{"compound": "Sr3YFeN4", "space_group": "P21/m", "method": "r2SCAN meta-GGA", "density [g/cm^3]": 4.80, "ΔE vs. competing phases [meV per atom]": 122, "cohesive energy of the solid [eV atom⁻¹]": 4.64}
{"compound": "TiW2O7", "space_group": "Pc", "method": "r²SCAN+U+rVV10", "density [g/cm^3]": 7.52, "ΔE vs. competing phases [meV per atom]": 45}
{"compound": "In3Al2N5", "space_group": "Pna21", "method": "r2SCAN meta-GGA", "density [g/cm^3]": 5.70, "ΔE vs. competing phases [meV per atom]": 569, "cohesive energy of the solid [eV atom⁻¹]": 3.98}
{"compound": "Bi2Mg4O9", "space_group": "P-3c1", "method": "r2SCAN meta-GGA", "density [g/cm^3]": 6.35, "ΔE vs. competing phases [meV per atom]": -8, "cohesive energy of the solid [eV atom⁻¹]": 4.50}
{"compound": "Ba3SiO", "space_group": "Pnma", "method": "r²SCAN+rVV10", "density [g/cm^3]": 4.98, "ΔE vs. competing phases [meV per atom]": -32, "cohesive energy of the solid [eV atom⁻¹]": 4.31}
{"compound": "dolomite-type BaSn(BO3)2", "method": "r2SCAN meta-GGA", "density [g/cm^3]": 4.80, "ΔE vs. competing phases [meV per atom]": -22, "cohesive energy of the solid [eV atom⁻¹]": 6.08}
{"compound": "amorphous (Si0.54Ge0.46)O2", "method": "r²SCAN+rVV10", "remark": "a learned potential made the glass", "density [g/cm^3]": 2.829, "elastic modulus (E) [GPa]": 55.326, "average cation coordination": 4.020, "bond length (mean) [Å]": 1.678, "per-atom formation energy [eV atom⁻¹]": -2.397}
{"compound": "Bi2OF3", "space_group": "Pn-3m", "method": "r²SCAN+rVV10", "density [g/cm^3]": 8.56, "ΔE vs. competing phases [meV per atom]": 414, "cohesive energy of the solid [eV atom⁻¹]": 3.56, "DOS at the Fermi level [per eV per atom]": 0.34}
{"compound": "amorphous zinc indium gallium magnesium oxide (Zn0.61In0.17Ga0.13Mg0.09O1.15)", "method": "r²SCAN+rVV10", "remark": "a learned potential made the glass", "density [g/cm^3]": 5.602, "elastic modulus (E) [GPa]": 103.425, "average cation coordination": 4.486, "bond length (mean) [Å]": 2.014, "per-atom formation energy [eV atom⁻¹]": -1.765}
{"compound": "PtTi2O6", "space_group": "P-31m", "method": "r2SCAN meta-GGA", "density [g/cm^3]": 6.95, "ΔE vs. competing phases [meV per atom]": 100, "cohesive energy of the solid [eV atom⁻¹]": 5.89}
{"compound": "Cs2LiScCl6", "space_group": "R-3m", "method": "r2SCAN meta-GGA", "density [g/cm^3]": 3.17, "ΔE vs. competing phases [meV per atom]": -17, "cohesive energy of the solid [eV atom⁻¹]": 3.87}
{"compound": "α-SnO", "method": "r²SCAN+U+rVV10", "density [g/cm^3]": 6.52, "DOS at the Fermi level [per eV per atom]": 0.019, "experiment": "density 6.45 g/cm³ (tP4)"}
{"compound": "amorphous Se-In-Sb (17 at.% In and 13 at.% Sb, balance Se)", "method": "r²SCAN+rVV10", "density [g/cm^3]": 5.121, "elastic modulus (E) [GPa]": 21.276, "bond length (mean) [Å]": 2.632, "per-atom formation energy [eV atom⁻¹]": -0.265}
{"compound": "In2AlNAs2", "space_group": "Imm2", "method": "DFT (PBEsol)", "density [g/cm^3]": 5.529, "avg. NN distance rNN [Å]": 2.323, "lattice parameter a [Å]": 3.808, "lattice constant b [Å]": 4.062, "length of lattice vector c [Å]": 16.33, "average distance from the N site to its 4 nearest neighbors [Å]": 2.160}
{"compound": "BeCu2PbSe4", "space_group": "I-42m", "method": "r2SCAN meta-GGA", "density [g/cm^3]": 6.138, "avg. NN distance rNN [Å]": 2.350, "lattice parameter a [Å]": 5.671, "length of lattice vector c [Å]": 11.09, "average distance from the Pb site to its 4 nearest neighbors [Å]": 2.750}
{"compound": "Ca2Sm2MgMn4As4O4", "space_group": "I4/mmm", "method": "r2SCAN meta-GGA", "density [g/cm^3]": 5.66, "ΔE vs. competing phases [meV per atom]": 26}